With r2SCAN+rVV10, we obtain for cubic Pd$_{13}$Te$_{3}$(100) deposited on TiO$_{2}$(100) (P4$_{2}$/mnm) a shortest distance across the interface of 2.16 Å and a potential step due to the interface dipole of -0.76 eV. Calculations on trigonal PtSe$_{2}$(0001) deposited on cubic SrTe(100) with r2SCAN+rVV10 yield a shortest distance across the interface of 3.43 Å and a potential step due to the interface dipole of 0.71 eV. Calculations on Fm-3m Al(111) on R-3m RbTbSe2(0001) with r2SCAN+rVV10 yield a shortest distance across the interface of 3.72 Å and a potential step due to the interface dipole of 2.23 eV. Calculations on inverse perovskite Ti$_{3}$AlN(110) deposited on orthorhombic Ag$_{2}$SiO$_{3}$(001) with r2SCAN+rVV10 yield a shortest distance across the interface of 1.94 Å and a potential step due to the interface dipole of -0.32 eV. Calculations on Pm-3m NbIr3(110) on F-43m GaAs(110) with r2SCAN+rVV10 yield a shortest distance across the interface of 2.31 Å and a potential step due to the interface dipole of -0.02 eV. With r2SCAN+rVV10, we obtain for cubic Nb$_{3}$Sn(100) deposited on double perovskite Ca$_{3}$WO$_{6}$(010) a shortest distance across the interface of 2.10 Å and a potential step due to the interface dipole of 0.50 eV. With r2SCAN+rVV10, we obtain for Co2Si-type Ni$_{2}$Ge(001) deposited on cubic BaO(100) a shortest distance across the interface of 1.89 Å and a potential step due to the interface dipole of 3.10 eV. With r2SCAN+rVV10, we obtain for hexagonal Ho(0001) deposited on trigonal InSiTe$_{3}$(0001) a shortest distance across the interface of 2.87 Å and a potential step due to the interface dipole of -1.18 eV. With r2SCAN+rVV10, we obtain for Pm-3m PrHg(100) on Cm InGa3N4(010) [wurtzite (11-20)] a shortest distance across the interface of 2.25 Å and a potential step due to the interface dipole of -1.45 eV. Calculations on cubic ScPd$_{3}$(110) deposited on cubic ZrOS(110) with r2SCAN+rVV10 yield a shortest distance across the interface of 2.36 Å and a potential step due to the interface dipole of -0.01 eV. Calculations on tetragonal Mo$_{2}$N(001) deposited on tetragonal FeGa$_{3}$(001) with r2SCAN+rVV10 yield a shortest distance across the interface of 2.04 Å and a potential step due to the interface dipole of -0.27 eV. With r2SCAN+rVV10, we obtain for cubic TbHg(110) deposited on hexagonal AlN(11$\bar{2}$0) a shortest distance across the interface of 2.26 Å and a potential step due to the interface dipole of -0.136 eV. Calculations on L-Mg$_{2}$NF(001) deposited on cubic Si(100) with r2SCAN+rVV10 yield a shortest distance across the interface of 1.79 Å and a potential step due to the interface dipole of -1.70 eV. With r2SCAN+rVV10, we obtain for cubic YSb(100) deposited on cubic InP(110) a shortest distance across the interface of 2.55 Å and a potential step due to the interface dipole of -0.57 eV. Calculations on face-centered cubic Al(111) deposited on tetragonal CdAs$_{2}$(110) with r2SCAN+rVV10 yield a shortest distance across the interface of 2.64 Å and a potential step due to the interface dipole of 0.253 eV. With r2SCAN+rVV10, we obtain for α-Co$_{2}$Si(001) deposited on hexagonal AlN(11$\bar{2}$0) a shortest distance across the interface of 1.82 Å and a potential step due to the interface dipole of 0.690 eV. Calculations on hexagonal CrSb(0001) deposited on hexagonal AlN(11$\bar{2}$0) with r2SCAN+rVV10 yield a shortest distance across the interface of 1.99 Å and a potential step due to the interface dipole of -0.457 eV. Calculations on I41/amd Mo2N(001) on Fm-3m PbSe(100) with r2SCAN+rVV10 yield a shortest distance across the interface of 2.68 Å. With r2SCAN+rVV10, we obtain for Cmcm YGe3(010) on P4/nmm NaMgAs(001) a shortest distance across the interface of 2.70 Å and a potential step due to the interface dipole of 2.30 eV. Calculations on cubic MgPd(110) deposited on rhombohedral BiFeO$_{3}$(11$\bar{2}$0) with r2SCAN+rVV10 yield a shortest distance across the interface of 1.94 Å and a potential step due to the interface dipole of -0.68 eV. Calculations on trigonal GeO$_{2}$(10$\bar{1}$1) deposited on cubic RbH(110) with r2SCAN+rVV10 yield a shortest distance across the interface of 0.98 Å. With r2SCAN+rVV10, we obtain for cubic ZrN(100) deposited on cubic RbCl(100), coincidence cell 2 a shortest distance across the interface of 3.08 Å and a potential step due to the interface dipole of 0.895 eV. With r2SCAN+rVV10, we obtain for face-centered cubic Pt(100) deposited on chalcopyrite-type ZnSnSb$_{2}$(100) a shortest distance across the interface of 2.48 Å and a potential step due to the interface dipole of 1.07 eV. With r2SCAN+rVV10, we obtain for orthorhombic TiGe$_{2}$(001) deposited on monoclinic Nb$_{2}$O$_{5}$(100) a shortest distance across the interface of 1.91 Å and a potential step due to the interface dipole of -1.30 eV.